Simulation summary

Bi11O16(PO4) (space group P1) by HSE06 hybrid DFT => theoretical minimum direct energy gap 2.32 eV, theoretical band gap in the presence of spin-orbit coupling 2.22 eV, theoretical minimum direct band gap with spin-orbit coupling 2.30 eV
SrPdSi (space group P21/c, monoclinic) by r2SCAN meta-GGA => unscreened Drude plasma frequency ħω_p 2.58 eV, minimum unscreened plasma energy over polarizations 2.25 eV, lowest plasmon energy ħω_pl 12.53 eV, LSPR quality factor −ε′/ε″ (λ = 633 nm) 0.22, solar energy absorption of an opaque layer 47 %, luminous transmittance of a 10 nm thick film 33 %
ZrTe5 (space group Cm), holes by HSE06 + spin-orbit coupling => Seebeck coefficient α for a doping density of 1e+18/cm³ at 600 K 171 μV K⁻¹, Seebeck coefficient α for a doping density of 1e+19/cm³ at 600 K 310 μV K⁻¹, Seebeck coefficient α for a doping density of 1e+20/cm³ at 600 K 146 μV K⁻¹, Seebeck coefficient α for a doping density of 1e+21/cm³ at 600 K 42 μV K⁻¹
amorphous Si81H19 (2.246 g/cc) by r²SCAN with HSE06's shift (remark: a learned potential made the glass; this method failed a lab check: refractive index) => optical constant n at 633 nm 3.984